Simulation summary

When Ni3Si (Pm-3m) (+1.6% uniaxial strain along [111], other dimensions held) is calculated with DFT-PBEsol, the mean carrier speed at the Fermi energy is 1.648 10⁵ m/s, the Drude plasma energy ħω_p averaged over directions is 1.807 eV, the in-plane Drude plasma frequency is 1.816 eV, the intraband plasma frequency ωp (E ∥ c) is 1.788 eV, the ρ × λ (directional average) is 24.88 10⁻¹⁶ Ω m² and the basal-plane resistivity scaling figure of merit (ρ0λ) is 24.48 10⁻¹⁶ Ω m².

When cubic dicobalt phosphide (Fm-3m, cubic) (same cell size and shape as Ir2P) is calculated with DFT-PBE, the mean carrier speed at the Fermi energy is 3.323 10⁵ m/s and the largest single-site spin moment (m_max) is 0.000 μ_B.

We ran optB86b-vdW on beta-CuPd and found that its mean carrier speed at the Fermi energy is 3.849 10⁵ m/s, its Drude plasma energy ħω_p averaged over directions is 5.822 eV and its ρ × λ (directional average) is 9.404 10⁻¹⁶ Ω m².

We ran DFT (LDA) on cubic CoSn (Pm-3m, cubic) (remark: doubtful) and found that its mean carrier speed at the Fermi energy is 2.498 10⁵ m/s.

In experiments on Zn (P63/mmc), the plasma energy is 10 eV. When hcp zinc is calculated with DFT-PBEsol, the mean carrier speed at the Fermi energy is 13.59 10⁵ m/s, the Drude plasma energy ħω_p averaged over directions is 9.098 eV, the in-plane Drude plasma frequency is 8.084 eV, the intraband plasma frequency ωp (E ∥ c) is 10.84 eV, the ρ × λ (directional average) is 9.446 10⁻¹⁶ Ω m² and the basal-plane resistivity scaling figure of merit (ρ0λ) is 11.43 10⁻¹⁶ Ω m².

When AgSn3 (P-6m2) is calculated with DFT-PBE (remark: doubtful), the mean carrier speed at the Fermi energy is 10.01 10⁵ m/s.

We ran rev-vdW-DF2 on tetragonal ordered Ta0.5Nb0.5Ag (P4/mmm, tetragonal) and found that its mean carrier speed at the Fermi energy is 4.836 10⁵ m/s.

When L11 PtCu (15 GPa) is calculated with DFT-PBE, the mean carrier speed at the Fermi energy is 7.970 10⁵ m/s, the Drude plasma energy ħω_p averaged over directions is 7.380 eV, the in-plane Drude plasma frequency is 8.248 eV, the intraband plasma frequency ωp (E ∥ c) is 5.227 eV, the ρ × λ (directional average) is 7.833 10⁻¹⁶ Ω m² and the basal-plane resistivity scaling figure of merit (ρ0λ) is 6.403 10⁻¹⁶ Ω m².